Simulation summary

Formula; Symmetry; Method; Result
ZnHgSeTe; Cc, no. 9; PET-OMAD-S (machine-learned potential); "cell volume 448.7 Å³; number of formula units Z 4"
HfZr2NbS8; C2/m; r²SCAN+D3(BJ); unit cell volume (Z = 2) 518.4 Å³
Ga2Zn3O6; R3m, no. 160; DFT (r2SCAN); "unit-cell volume (hexagonal axes) 364.7 Å³; number of atoms in the cell 33"
TaVWCrAgAl; P4mm; DFT (r2SCAN); cell volume (Z = 4) 375.6 Å³
PdAgF6; P-1, no. 2; DFT (r2SCAN); "unit cell volume 212.6 Å³; number of atoms in the cell 16"
RbYLuF7; Amm2; DFT (PBEsol); conventional cell volume (20 atoms) 333.2 Å³
Mg2PtHg; P63/mmc; DFT (PBEsol); volume of the unit cell (Z = 2) 154.9 Å³
ordered PbTe0.5Se0.5; P4/mmm, no. 123; revPBE; "volume of the unit cell (4 atoms) 134.5 Å³; volume per atom 33.61 Å³"
AlPt5Y; P4/mmm, no. 123; DFT (r2SCAN); "unit-cell volume 117.9 Å³; number of formula units Z 1; volume per atom 16.84 Å³"
ZnSiN2; P3m1, no. 156; PET-OMat-S (machine-learned potential); "volume of the unit cell 43.10 Å³; number of atoms in the cell 4"
ordered CuIn0.5Ga0.5O2; P2/m, no. 10; DFT (PBEsol); "unit cell volume 98.24 Å³; number of atoms in the cell 8; volume per atom 12.28 Å³"
CoNi3Te8; C2/m, no. 12; DFT (r2SCAN); "volume of the conventional unit cell (24 atoms) 565.7 Å³; volume per atom 23.57 Å³"
ZnNa2As; Cmcm, no. 63; DFT (PBE); "cell volume 366.7 Å³; number of formula units Z 4"
AlCsP2O7; P21/c, no. 14; r²SCAN+rVV10; "volume of the conventional unit cell 579.5 Å³; number of formula units Z 4"
Sr2BiI; R-3m; DFT (LDA); "unit-cell volume (hexagonal axes) 449.8 Å³; number of formula units Z 3"
Al7InScLa7O24; P1, no. 1; r²SCANh; conventional cell volume (40 atoms) 444.4 Å³
Au3LiNa2C6; R32, no. 155; vdW-DF2; volume of the unit cell (hexagonal axes, Z = 3) 731.6 Å³
SnCrCs2Br6; P4/mmm, no. 123; r²SCAN+rVV10; "unit cell volume 337.9 Å³; number of formula units Z 1"
ZnGeP2; R3m, no. 160; DFT (PBE); "unit cell volume (hexagonal axes) 248.6 Å³; number of formula units Z 3"
Zr2VMoGa2; P-4m2; PET-OMat-S (machine-learned potential); "conventional cell volume (Z = 1) 105.6 Å³; volume per atom 17.61 Å³"
NbTaY2O8; C2, no. 5; SevenNet-l3i5 (machine-learned potential); "unit cell volume 305.1 Å³; number of formula units Z 2"
V6MgO15; Cm, no. 8; DFT (r2SCAN); unit-cell volume (Z = 2) 533.7 Å³
Cd3BO7P; Pna21, no. 33; DFT (r2SCAN); "unit cell volume 598.6 Å³; number of atoms in the cell 48; volume per atom 12.47 Å³"
KTlTe5; Cm; r²SCAN+rVV10; "unit cell volume 501.1 Å³; number of formula units Z 2"
Si35C37; P-4m2, no. 115; hybrid DFT (HSE06); "volume of the unit cell 730.1 Å³; number of atoms in the cell 72; volume per atom 10.14 Å³"
Zr3Rh4In; Pmma; DFT (r2SCAN); unit cell volume (16 atoms) 277.9 Å³
LaSeI; R-3m; DFT (PBE); "unit cell volume (hexagonal axes) 741.4 Å³; number of atoms in the cell 18; volume per atom 41.19 Å³"
Si2Ge3; Imma, no. 74; DFT (r2SCAN); "conventional cell volume 432.3 Å³; number of formula units Z 4; volume per atom 21.61 Å³"
VAg2I3O11; Pbca, no. 61; revPBE; cell volume (Z = 8) 2413 Å³
YSc3InN5; R3m; MACE-MPA-0+D3(BJ) (machine-learned potential); unit cell volume (hexagonal axes, Z = 3) 364.5 Å³
stannite SnCdCu2Se4; I-42m, no. 121; CHGNet 0.3.0 (machine-learned potential); "unit cell volume 406.3 Å³; number of atoms in the cell 16"
MgBe3O4; I-42m, no. 121; PBE+D3(BJ); "volume of the unit cell 127.1 Å³; number of formula units Z 2"